CsCaCO3F in P-6m2 by SevenNet-l3i5 (machine-learned potential) (remark: without LO-TO splitting) → highest phonon wavenumber at q = 0 (without LO–TO splitting) 1421 cm^-1
orthorhombic HfCo6Al5 in Cmmm, orthorhombic by r2SCAN meta-GGA → volume dependence of the magnetic moment, ∂ln m/∂ln V 2.61, bulk modulus B 171 GPa
tetragonal Tl2CdSnTe4 in I-42m, tetragonal by r2SCAN meta-GGA (remark: signs depend on the cell's orientation) → second-order nonlinear coefficient d14 -84.5 pm/V
monoclinic YAgTe2 in P2/m, monoclinic by r2SCAN meta-GGA (remark: without LO-TO splitting) → highest phonon wavenumber at q = 0 (without LO–TO splitting) 177 cm^-1